CdFe$_2$ in Fd$\bar{3}$m by r2SCAN => shear modulus G 44 GPa, elastic modulus 118 GPa
α-Sc by r2SCAN => Sc 3d PDOS per atom integrated over occupied states 1.9, normalized first moment of the occupied Sc 3d projected density of states about E$_F$ -0.97 eV
Hg$_3$Na$_2$S$_4$ in Pbca by r2SCAN => Hg 5d PDOS per atom integrated over occupied states 9.9, centre of gravity of the occupied Hg 5d states with respect to the top of the valence band -6.35 eV, S 3p PDOS per atom integrated over occupied states 5.1, centre of gravity of the occupied S 3p states with respect to the top of the valence band -1.88 eV
Ag2CdIBr3 in P1 by r2SCAN+rVV10 => E above hull 73 meV/atom, E$_{coh}$ 2.52 eV/atom, D$_{calc}$ 5.20 g/cm3, ΔE$_f$ with SOC -0.570 eV/atom
Pd$_8$Fe$_2$Zr in C2/m by r2SCAN => partial DOS of Zr 4d states at E$_F$ per eV and Zr atom 0.61, partial DOS of Fe 3d states at E$_F$ per eV and Fe atom 0.79, partial DOS of Pd 4d states at E$_F$ per eV and Pd atom 0.27
IrNi$_4$Ca$_2$Sb$_3$ in P$\bar{4}$m2 by r2SCAN => principal EFG component V$_{zz}$ at the Ca site -0.64 ×10²¹ V/m², asymmetry parameter η of the Ca EFG tensor 0.75, size of the Ca NMR quadrupolar coupling C$_Q$ 0.628 MHz, highest pure quadrupole resonance frequency of calcium 0.126 MHz
WSc$_2$Ba$_3$O$_9$ in P$\bar{3}$m1 by r2SCAN => mean vibrational wavenumber of the Ba sublattice 104 cm^-1, mean vibrational wavenumber of the Sc sublattice 293 cm^-1, mean vibrational wavenumber of the W sublattice 195 cm^-1, mean vibrational wavenumber of the O sublattice 389 cm^-1
type-B NiSi$_2$ contact on Si(111), NiSi$_2$(111)∥Si(111), with In dopant atoms on interfacial Si sites, 1.95×10¹⁴ per cm² by r2SCAN (remark: an idealized interface; this method failed its lab check) => Φ$_{Bn}$ 0.72 eV, SBH for holes 0.06 eV
Zn3PI3 in Pm, -3.6% uniaxial strain along [100], other dimensions held by r2SCAN => lowest Γ-point phonon frequency excluding acoustic modes (imaginary reported as negative) 37.56 cm^-1, direction-averaged optical dielectric constant 5.500, n$_{avg}$ (long-wavelength limit, mean over directions) 2.345
PaNiLa$_2$S$_5$ in Cmc2$_1$ by r2SCAN => mean Bader atomic volume of lanthanum 20.6 Å^3, mean Bader atomic volume of nickel 12.8 Å^3, mean Bader atomic volume of protactinium 19.8 Å^3, mean Bader atomic volume of sulfur 24.7 Å^3
Fe$_4$ScAs$_2$ in P4$_2$/mnm, (001) facet, 9.3 Å film by HISS (remark: doubtful) => work function Φ 4.0 eV
AlPd$_3$Y$_2$Ge$_4$ in P$\bar{4}$m2 by r2SCAN => partial DOS of Y 4d states at E$_F$ per eV and Y atom 0.28, partial DOS of Pd 4d states at E$_F$ per eV and Pd atom 0.14, partial DOS of Al 3p states at E$_F$ per eV and Al atom 0.086, partial DOS of Ge 4s states at E$_F$ per eV and Ge atom 0.031, partial DOS of Ge 4p states at E$_F$ per eV and Ge atom 0.19
Ti$_2$AgLi$_3$K$_4$S$_8$ in P1 by PBEsol => K$_2$Ag$_2$TiS$_4$–K$_2$Li$_2$TiS$_4$ mixing energy (P1 endmembers as reference) -1.708 meV/atom
SnZnCaO$_4$ in Imma by r2SCAN => E above hull 94 meV/atom, E$_{coh}$ 4.76 eV/atom, D$_{calc}$ 5.18 g/cm3, ΔE$_f$ with SOC -2.156 eV/atom
TlAgBeBr4 in P21/m by r2SCAN+rVV10 => mean Bader atomic volume of thallium 31.4 Å^3, mean Bader atomic volume of silver 20.5 Å^3, mean Bader atomic volume of beryllium 2.1 Å^3, mean Bader atomic volume of bromine 33.7 Å^3
tetragonal Ca$_4$As$_2$O (001)/eulytite-type Bi$_4$Ge$_3$O$_{12}$ (100) stack by r2SCAN+rVV10 => W$_{sep}$ 1.65 J/m2, d$_{min}$ (film–substrate) 2.12 angstrom, interface dipole potential step ΔV -1.61 eV
SnAuTe in Pmn2$_1$ by r2SCAN+rVV10 => shear modulus G 17.7 GPa, elastic modulus 49.2 GPa, lateral contraction ratio ν 0.39, D$_{calc}$ 9.15 g/cm3, bulk modulus under hydrostatic loading 72.9 GPa, A$_U$ 0.42
Ge$_{22}$Sb$_{20}$Se$_{25}$Te$_{33}$ glass by r2SCAN+rVV10 (remark: a learned potential made the glass) => constant-volume specific heat (harmonic approximation, 500 K) 0.241 J g⁻¹ K⁻¹, constant-volume specific heat (harmonic approximation, 600 K) 0.242 J g⁻¹ K⁻¹
SrBa$_5$As$_4$ in Immm by r2SCAN+rVV10 => mean atoms-in-molecules (AIM) charge on Ba 1.26 e, mean atoms-in-molecules (AIM) charge on Sr 1.45 e, mean atoms-in-molecules (AIM) charge on As -1.93 e
stannite-type CdCu$_2$GeTe$_4$, Ti substitutional on Cd, 1 in 5 by vdW-DF2 (remark: doubtful: the moment doesn't fit the electron count, so bands are partly filled on this k-mesh) => net spin magnetization integrated over the cell 1 Bohr magnetons, maximum spin magnetic moment on a single atom 0.661 Bohr magnetons
Zn$_5$Ni$_4$MgGe$_2$ in Imma by r2SCAN+rVV10 => enthalpy of formation -0.2 eV/atom
AuCs$_3$O in P6$_3$/mmc by r2SCAN+rVV10 => maximum phonon wavenumber 337 cm^-1, arithmetic mean of the phonon frequencies 90 cm^-1, Debye temperature θ$_D$ from the average phonon frequency 173 K, widest gap in the phonon density of states 46 cm^-1, zero-point vibrational energy 16.8 meV/atom, constant-volume specific heat (Cv, 298 K) 0.198 J g⁻¹ K⁻¹
PaPb$_2$Cs$_3$Te$_6$ in C2/m by HSE06 => calculated minimum vertical gap between the valence and conduction bands 2.01 eV, calculated band gap including spin-orbit coupling 1.82 eV, calculated direct gap E$_g$,dir with spin-orbit coupling included 1.83 eV
ZnHg$_3$S$_4$ in Cm, (010) facet, 10.1 Å film by HISS+SOC => surface ionisation energy 6.5 eV